r2SCAN predicts that cubic BiCoZr [F-43m] has a max. EO coefficient rij of 0.75 pm/V, a maximum n³r of 60.1 pm/V, a maximum electro-optic figure of merit n³r/ε (ε along the field) of 2.13 pm/V and a refractive index of 4.317.
r2SCAN gives orthorhombic BaP2O6 [P2_12_12_1] a max. EO coefficient rij of 0.13 pm/V, a maximum n³r of 0.57 pm/V and a maximum electro-optic figure of merit n³r/ε (ε along the field) of 0.09 pm/V.
r2SCAN predicts that tetragonal SnGaCuS4 [I-4] has a max. EO coefficient rij of 4.12 pm/V, a maximum n³r of 80.5 pm/V and a maximum electro-optic figure of merit n³r/ε (ε along the field) of 7.95 pm/V.
r2SCAN predicts that MgCdO2 [I-42d] has a max. EO coefficient rij of 2.75 pm/V, a maximum n³r of 21.0 pm/V and a maximum electro-optic figure of merit n³r/ε (ε along the field) of 2.74 pm/V.
r2SCAN and r2SCAN+rVV10 predicts that triclinic CaAs2S4 [P1] has a max. EO coefficient rij of 25.3 pm/V, a maximum n³r of 631 pm/V and a maximum electro-optic figure of merit n³r/ε (ε along the field) of 34.7 pm/V.
r2SCAN gives orthorhombic NbY3O7 [C222_1] a max. EO coefficient rij of 1.14 pm/V, a maximum n³r of 10.7 pm/V and a maximum electro-optic figure of merit n³r/ε (ε along the field) of 0.33 pm/V.
r2SCAN and r2SCAN+rVV10 gives rhombohedral Bi2Te2S [R3m] a max. EO coefficient rij of 9.90 pm/V, a maximum n³r of 503 pm/V and a maximum electro-optic figure of merit n³r/ε (ε along the field) of 26.5 pm/V.
r2SCAN gives hexagonal AlMgY3S7 [P6_3] a max. EO coefficient rij of 1.80 pm/V, a maximum n³r of 26.7 pm/V and a maximum electro-optic figure of merit n³r/ε (ε along the field) of 1.83 pm/V.
r2SCAN predicts that triclinic SrBa3Si8O8N8 [P1] has a max. EO coefficient rij of 1.00 pm/V, a maximum n³r of 6.25 pm/V and a maximum electro-optic figure of merit n³r/ε (ε along the field) of 0.56 pm/V.
r2SCAN gives Hf2TiPt4Sb4 [I-42m] a max. EO coefficient rij of 1.87 pm/V, a maximum n³r of 124 pm/V and a maximum electro-optic figure of merit n³r/ε (ε along the field) of 6.38 pm/V.
r2SCAN gives tetragonal SnBe2SiAs4 [I-4] a max. EO coefficient rij of 1.25 pm/V, a maximum n³r of 43.8 pm/V and a maximum electro-optic figure of merit n³r/ε (ε along the field) of 3.65 pm/V.
r2SCAN and r2SCAN+rVV10 gives orthorhombic In3PS3 [Pmn2_1] a max. EO coefficient rij of 7.96 pm/V, a maximum n³r of 127 pm/V and a maximum electro-optic figure of merit n³r/ε (ε along the field) of 8.63 pm/V.